First-principles data

LaIrAs (space group #109) | DFT-r2SCAN | unit-cell volume (12 atoms): 265.9 Å³
alpha-germanium monoselenide (space group #62) | optB88-vdW | unit-cell volume (Z = 4): 203.5 Å³
PbS (space group F-43m) | WC | unit-cell volume: 279.3 Å³ | number of formula units Z: 4 | volume per atom: 34.92 Å³
Pb2CdTe3 (space group #71) | DFT-r2SCAN | unit-cell volume: 391.4 Å³ | number of atoms in the cell: 12
LiCo2O4 (space group #10) | DFT-PBE | unit-cell volume (Z = 1): 66.63 Å³
cubic AlBiO3 | DFT (LDA) | unit-cell volume: 51.85 Å³ | number of formula units Z: 1
ZnMn2S4 (space group #227) | DFT-PBEsol | unit-cell volume: 910.9 Å³ | number of atoms in the cell: 56 | volume per atom: 16.27 Å³
B2 VRu (space group #221) | DFT-r2SCAN | unit-cell volume (Z = 1): 26.62 Å³ | volume per atom: 13.31 Å³
rock-salt ZrN (space group Fm-3m) | DFT (LDA) | unit-cell volume: 92.68 Å³ | number of formula units Z: 4
Ba4As2BrI (space group R-3m) | DFT (LDA) | unit-cell volume (hexagonal axes): 894.8 Å³ | number of atoms in the cell: 24
Ag2In2Zr2Te3Se3 (space group #6) | PET-MAD-S 1.6 (machine-learned potential) | unit-cell volume (12 atoms): 338.0 Å³ | volume per atom: 28.17 Å³
FrAu3Se2 (space group #12) | DFT-r2SCAN | unit-cell volume: 387.7 Å³ | number of atoms in the cell: 12